Calculated properties

crystal  space group  functional  remark  result
Si3BN5  R-3  DFT (r2SCAN)  -  net magnetic moment per formula unit 0.00 μB
Y6FeSi2S14  P3  DFT (r2SCAN)  -  net moment per formula unit 0.00 μB
Sc2Hf2Mn6NiAl  P-3m1  DFT (r2SCAN)  -  total spin moment 0.00 μB/formula unit
Ba2WP3  P-1  DFT (r2SCAN)  -  magnetic moment per formula unit 0.00 μB
Co5Ir  P4/mmm  r2SCAN+rVV10  another spin order may be lower  total spin moment 10.04 μB/formula unit
Cu8Mo3O16(SO4)  Pm  hybrid DFT (HSE06)  -  magnetic moment 2.00 μB/formula unit
Cs2VI3F  Immm  hybrid DFT (HSE06)  another spin order may be lower  total spin moment per formula unit 3.00 μB
YZn8Ti7F48  R-3  DFT (r2SCAN)  the magnetic order is undecided  magnetic moment 1.00 μB/formula unit
tetragonal MoO2  -  DFT (PBEsol)  -  magnetic moment per formula unit 1.85 μB
Sr3Bi2  R-3c  DFT (PBE)  -  total magnetic moment 0.00 μB per formula unit
YAuSn  R3m  DFT-LDA  -  magnetic moment 0.00 μB per formula unit
RbAgCl4  C2/c  r2SCAN+rVV10  -  net moment 0.00 μB/formula unit
Re2Be2C3  P63/mmc  DFT (r2SCAN)  -  total spin moment per formula unit 0.00 μB
Ba2V2O5  P4/mmm  DFT (r2SCAN)  -  total spin moment 0.00 μB/formula unit
V3O5F  P21  r2SCAN+U  -  total spin moment 4.00 μB per formula unit
Tl2MoCl6  I4/mmm  r2SCAN+rVV10  -  magnetic moment per formula unit 0.00 μB
WSi  P213  DFT (PBEsol)  -  net moment 0.00 μB per formula unit
Sr4Hf3O10  I4/mmm  DFT (r2SCAN)  -  net moment 0.00 μB per formula unit
Mn3AgAs  P-4m2  r2SCAN+SOC  -  total spin moment 0.00 μB/formula unit
Li6GeO  R-3m  DFT (r2SCAN)  -  total magnetic moment 0.00 μB per formula unit
TaS2  Pmma  r2SCAN+rVV10  -  net moment 0.00 μB per formula unit
Sn2Te3  R-3m  HSE06+D3  -  net magnetic moment 0.00 μB per formula unit
YNiIn2  Cmcm  DFT (r2SCAN)  -  total spin moment 0.00 μB/formula unit
Ta2HfTiO8  Immm  DFT (PBEsol)  another spin order may be lower  net magnetic moment per formula unit 1.22 μB